DFT results

* SrBe(OH)4 (P21): r2SCAN total magnetic moment per formula unit 0.00 μB
* PuYLi2S4 (#10): r2SCAN total magnetic moment per formula unit 5.00 μB
* technetium(IV) chloride (#61): r²SCAN+rVV10 total magnetic moment per formula unit 0.00 μB
* TiIrO3 (R3c): optB88-vdW (remark: another spin order may be lower) total magnetic moment per formula unit 0.99 μB
* BiSn2Li5 (#164): r²SCAN+rVV10 total magnetic moment per formula unit 0.00 μB
* Ru2DySi2 (#139): MS-PBEl (remark: other calculations of this phase find no net moment) total magnetic moment per formula unit 4.78 μB
* GaBiO3 (#8): r2SCAN total magnetic moment per formula unit 0.00 μB
* Cu4ScGd (#53): PBEsol (remark: another spin order may be lower) total magnetic moment per formula unit 7.25 μB